Computed values

* HfZrSeS5 (Pm), at 300 K: r2SCAN+rVV10 median speed (heat carriers along the worst direction) 1.6 km/s, median lifetime (heat carriers along the worst direction) 74 ps